Calculated properties

At the r2SCAN and HSE06 level, Fe2GeS4 (Pnma) shows an electronic contribution to the dielectric constant of 6.91, an ionic dielectric constant of 4.77, a refractive index (RI) of 2.63, a n_max − n_min of 0.187, a normal-incidence reflectance below the band gap of 0.201 and a high-frequency polarizability α∞ of 20.7 Å³ per formula unit.
According to r²SCAN, LaCuSeS (P21/c) has an electronic contribution to the dielectric constant of 9.07, an ionic dielectric constant of 10.6, a refractive index (RI) of 3.01, a n_max − n_min of 0.154, a normal-incidence reflectance below the band gap of 0.251 and a high-frequency polarizability α∞ of 15.1 Å³ per formula unit.
According to r2SCAN+U and HSE06, CuMnSbO6 (P42nm) has an electronic contribution to the dielectric constant of 7.49, an ionic dielectric constant of 8.82, a refractive index (RI) of 2.74, a n_max − n_min of 0.196, a normal-incidence reflectance below the band gap of 0.216 and a high-frequency polarizability α∞ of 15.0 Å³ per formula unit.
At the r²SCAN level, Lu11Y5O24 (C2) shows an electronic contribution to the dielectric constant of 3.83, an ionic dielectric constant of 8.95, a refractive index (RI) of 1.96, a n_max − n_min of 0.001, a normal-incidence reflectance below the band gap of 0.105 and a high-frequency polarizability α∞ of 65.8 Å³ per formula unit.
According to r2SCAN and r2SCAN+rVV10, InSnF3 (Cmcm) (remark: has imaginary modes) has an electronic contribution to the dielectric constant of 4.47, a refractive index (RI) of 2.11, a n_max − n_min of 0.218, a normal-incidence reflectance below the band gap of 0.128, a high-frequency polarizability α∞ of 11.8 Å³ per formula unit and a highest longitudinal-optic (LO) polar mode frequency of 460 cm-1.
According to r²SCAN, LuCuS2 (P3m1) has an electronic contribution to the dielectric constant of 7.68, an ionic dielectric constant of 6.26, a refractive index (RI) of 2.77, a n_max − n_min of 0.046, a normal-incidence reflectance below the band gap of 0.221 and a high-frequency polarizability α∞ of 12.8 Å³ per formula unit.
According to HSE06, In2AlAsSe3 (Cm) has an electronic contribution to the dielectric constant of 7.03, a refractive index (RI) of 2.65, a n_max − n_min of 0.073, a normal-incidence reflectance below the band gap of 0.205 and a high-frequency polarizability α∞ of 30.4 Å³ per formula unit.
At the r²SCAN level, Y3NbO7 (C2221) shows an electronic contribution to the dielectric constant of 4.37, an ionic dielectric constant of 22.9, a refractive index (RI) of 2.09, a n_max − n_min of 0.042, a normal-incidence reflectance below the band gap of 0.125 and a high-frequency polarizability α∞ of 18.5 Å³ per formula unit.
At the r²SCAN level, Rb3PO4 (Pnma) shows an electronic contribution to the dielectric constant of 2.42, an ionic dielectric constant of 4.26, a refractive index (RI) of 1.56, a n_max − n_min of 0.005, a normal-incidence reflectance below the band gap of 0.047 and a high-frequency polarizability α∞ of 11.7 Å³ per formula unit.
At the r2SCAN and r2SCAN+rVV10 level, Bi3O2Se3 (I4/mmm) (remark: has imaginary modes) shows an electronic contribution to the dielectric constant of 14.5, an ionic dielectric constant of 102, a refractive index (RI) of 3.81, a n_max − n_min of 0.999, a normal-incidence reflectance below the band gap of 0.341 and a high-frequency polarizability α∞ of 35.3 Å³ per formula unit.
At the r2SCAN+rVV10 shifted to the HSE06 gap level, Ag3Br2Cl3 (Cm) shows an electronic contribution to the dielectric constant of 28.8, a Δn(λ → ∞) of 5.765, a birefringence Δn at 589 nm of 1.369, a direct absorption edge (α = 1 μm⁻¹) of 0.44 eV and a theoretical absorption onset relative to the band gap of 0.05 eV.
According to HSE06, SrCo2F6 (P-31m) has an electronic contribution to the dielectric constant of 2.15, a refractive index (RI) of 1.47, a n_max − n_min of 0.034, a normal-incidence reflectance below the band gap of 0.036 and a high-frequency polarizability α∞ of 8.54 Å³ per formula unit.
At the r2SCAN and r2SCAN+rVV10 level, PdSb2F12 (P-1) shows an electronic contribution to the dielectric constant of 2.53, an ionic dielectric constant of 1.99, a refractive index (RI) of 1.59, a n_max − n_min of 0.137, a normal-incidence reflectance below the band gap of 0.052 and a high-frequency polarizability α∞ of 16.5 Å³ per formula unit.
According to r²SCAN, Ba(BF4)(PF6) (P-62m) (remark: has imaginary modes) has an electronic contribution to the dielectric constant of 1.85, a refractive index (RI) of 1.36, a n_max − n_min of 0.003, a normal-incidence reflectance below the band gap of 0.023, a high-frequency polarizability α∞ of 10.2 Å³ per formula unit and a highest longitudinal-optic (LO) polar mode frequency of 1133 cm-1.
At the HSE06, on the structure from r2SCAN level, pyrochlore Gd2Sn2O7 shows an electronic contribution to the dielectric constant of 3.93.
According to r²SCAN, Cu2Al2SeS3 (C2) has an electronic contribution to the dielectric constant of 6.24, an ionic dielectric constant of 1.95, a refractive index (RI) of 2.50, a n_max − n_min of 0.026, a normal-incidence reflectance below the band gap of 0.183 and a high-frequency polarizability α∞ of 23.2 Å³ per formula unit.
At the r2SCAN and PBEsol+U level, MgScCrS4 (Imma) shows an electronic contribution to the dielectric constant of 7.29, an ionic dielectric constant of 5.53, a refractive index (RI) of 2.70, a n_max − n_min of 0.095, a normal-incidence reflectance below the band gap of 0.211 and a high-frequency polarizability α∞ of 22.9 Å³ per formula unit.
At the HSE06 level, K2NaNiF6 (I4/mmm) shows an electronic contribution to the dielectric constant of 2.18, a refractive index (RI) of 1.48, a n_max − n_min of 0.026, a normal-incidence reflectance below the band gap of 0.037 and a high-frequency polarizability α∞ of 9.15 Å³ per formula unit.
At the HSE06 level, Mn2ZrGe4O12 (P4/nbm) shows an electronic contribution to the dielectric constant of 3.52, a refractive index (RI) of 1.88, a n_max − n_min of 0.006, a normal-incidence reflectance below the band gap of 0.093 and a high-frequency polarizability α∞ of 24.9 Å³ per formula unit.
At the r2SCAN and r2SCAN+rVV10 level, La4N2Te2Se (C2/m) shows an electronic contribution to the dielectric constant of 7.67, an ionic dielectric constant of 12.6, a refractive index (RI) of 2.77, a n_max − n_min of 0.108, a normal-incidence reflectance below the band gap of 0.220 and a high-frequency polarizability α∞ of 40.4 Å³ per formula unit.
According to revPBE+D3, spinel CdIn2S4 has an electronic contribution to the dielectric constant of 6.94. In experiments on it, the electronic permittivity is 6.5.
At the PBEsol+U level, Mg2NiO3 (Immm) shows an electronic contribution to the dielectric constant of 3.97, an ionic dielectric constant of 6.79, a refractive index (RI) of 1.99, a n_max − n_min of 0.078, a normal-incidence reflectance below the band gap of 0.110 and a high-frequency polarizability α∞ of 6.59 Å³ per formula unit.
At the HSE06 level, Zn2GaPN4 (I-4) shows an electronic contribution to the dielectric constant of 4.85, a refractive index (RI) of 2.20, a n_max − n_min of 0.009, a normal-incidence reflectance below the band gap of 0.141 and a high-frequency polarizability α∞ of 11.4 Å³ per formula unit.
At the HSE06 level, Ca2GaAlO5 (Ima2) shows an electronic contribution to the dielectric constant of 3.28, a refractive index (RI) of 1.81, a n_max − n_min of 0.051, a normal-incidence reflectance below the band gap of 0.083 and a high-frequency polarizability α∞ of 10.7 Å³ per formula unit.